Calculated properties

At the r2SCAN level, ZrTi2Co2 (Cmc21, No. 36) shows a total spin moment per formula unit of 0.00 μB.
At the r2SCAN level, LiMgGaF6 (P-31c, No. 163) shows a total spin moment per formula unit of 0.00 μB.
According to PBEsol, Pb2Cr3As2O2 (I-4m2, No. 119) (remark: another spin order may be lower) has a total spin moment per formula unit of 3.41 μB.
According to r²SCAN+rVV10, NaIn5Te8 (I-4m2, No. 119) has a total spin moment per formula unit of 0.00 μB.